DFT (LDA) gives the Na-Ca-Cd-Bi compound NaCaCdBi (F-43m) a unit-cell volume (Z = 4) of 412.2 Å³ and a volume per atom of 25.76 Å³.
DFT-r2SCAN gives the Ca-Al compound Ca₃Al₅ (P6₃/mmc) a volume of the unit cell (Z = 2) of 374.4 Å³.
DFT-r2SCAN predicts that the titanium aluminum silicide Ti₃Al₂Si₄ (Imm2) has a cell volume of 1058 Å³ and a number of atoms in the cell of 72.
DFT-r2SCAN predicts that Au7Sb (C2/m) has a unit cell volume (Z = 2) of 296.5 Å³ and a volume per atom of 18.53 Å³.